Computed values

| compound | symmetry | system | method | result |
|---|---|---|---|---|
| Pd$_{8}$Al$_{21}$ | I4$_{1}$/a, No. 88 | (100) surface, outermost layer Pd, subsurface Pd and PdAl$_{3}$ and, on the other side, outermost layer PdAl$_{3}$, subsurface 2 Al | DFT (r2SCAN) | mean E$_{surf}$ 1.31 J/m^2; isotropic part of the mean tensile surface stress 1.9 N/m |
| Rb$_{3}$Al$_{2}$H$_{9}$ | P6$_{3}$/mmc, No. 194 | - | r2SCAN shifted to the HSE06 gap | refractive index perpendicular to the c axis at 589 nm 1.69; n$_{c}$(589 nm) 1.73 |